| compound | symmetry | case | functional | remark | result |
|---|---|---|---|---|---|
| BaCrF5 | No. 15 | - | r2SCAN+U | - | abs(CQ) for Cr 25.7 MHz; highest nuclear quadrupole resonance frequency of chromium 14.1 MHz |
| Ca3ZnCoO6 | C2/c | - | DFT-HSE06 | - | high-frequency dielectric constant 4.48; refraction index 2.12; refractive index anisotropy (Δn) 0.140; reflectance R (hν < Eg) 0.128; electronic polarisability 16.0 Å³ per formula unit |
| Bi3InO6 | No. 148 | - | DFT-r2SCAN | - | valence-band separation Ev1 − Ev2 0.00 eV |
| HgO6Se2Sr | No. 148 | - | DFT-r2SCAN | - | density of states effective mass for electrons 1.9 m_e; conduction-band effective DOS at 300 K 6.5e+19 cm⁻³; E_CB2 − E_CB1 2.31 eV; mh* 2.2 m_e; mdh* 2.9 m_e; effective density of states in the valence band at 300 K 1.3e+20 cm⁻³ |
| BaF6Sn2 | No. 15 | - | DFT-r2SCAN | - | Pugh's ratio B/G 2.23; longitudinal sound velocity vL 2.96 km/s; transverse sound velocity 1.57 km/s; average speed of sound 1.75 km/s; θD 202 K; theoretical minimum κL 0.51 W/m-K |
| SSc2Te | No. 160 | - | DFT-r2SCAN | - | product of resistivity and electron mean free path along the least favourable axis 232 ×10⁻¹⁶ Ω m² |
| Li2Rh2S6U | No. 12 | - | DFT-r2SCAN | - | average electron effective mass 1.90 m_e |
| yttrium oxide | No. 206 | migration of the Sn interstitial, bixbyite, q = 0 | DFT-r2SCAN | The lowest form's or the saddle's largest moves, in the smaller cell and then in HSE06, add up to over 0.8 Å, so HSE06's value is less sure | ΔEm for 3D migration 1.54 eV |